Q: What does r2SCAN meta-GGA give for SrMgRhCu [R3m]?
A: The real part of the relative permittivity at 633 nm is -2.3 and the ε″(633 nm) is 13.

Q: What does r2SCAN meta-GGA give for BaAg2O2 [I41/amd, No. 141]?
A: The K0 is 66 GPa.

Q: What does HSE06 hybrid DFT give for YNi4GaAl2 [R-3m, No. 166]?
A: The calculated electronic band gap is 0.00 eV.

Q: What does r2SCAN+rVV10 with HSE06 band edges give for the BaO-terminated BaSnO3(001)–Sn(100) interface?
A: The φBn is -0.541 eV.

Q: What does r2SCAN + SOC give for Na3CdSbSe4 [P21/c, No. 14]?
A: The spin splitting of the valence band is 0.00 meV, the linear-in-k valence-band spin-splitting parameter is 0.00 eV Å, the conduction-band spin splitting Δc is 0.00 meV and the spin-splitting parameter α of the conduction band is 0.00 eV Å.

Q: What does r2SCAN meta-GGA give for Sr3Au2Ga9 [Immm]?
A: The number of electrons in occupied 5d states per Au atom is 9.6, the normalized first moment of the occupied Au 5d projected density of states about EF is -5.02 eV, the number of electrons in occupied 4s states per Ga atom is 1.2, the normalized first moment of the occupied Ga 4s projected density of states about EF is -6.36 eV, the number of electrons in occupied 4p states per Ga atom is 2.3 and the normalized first moment of the occupied Ga 4p projected density of states about EF is -3.09 eV.

Q: What does r2SCAN+rVV10 give for Cs2VAs2 [Ibam]?
A: The zz component of the Cs electric-field-gradient tensor in its principal axis system is -5.93 ×10²¹ V/m², the electric field gradient asymmetry η at the cesium nucleus is 0.03, the magnitude of the Cs quadrupole coupling constant is 0.492 MHz, the maximum cesium nuclear quadrupole resonance (NQR) frequency is 0.105 MHz, the zz component of the V electric-field-gradient tensor in its principal axis system is -2.73 ×10²¹ V/m² and the electric field gradient asymmetry η at the vanadium nucleus is 0.21.

Task: estimate the MGGAC result for Ag2FeGeSe4 [Pmn21] (remark: not the ground state).
Answer: magnetic moment 0.50 μB/atom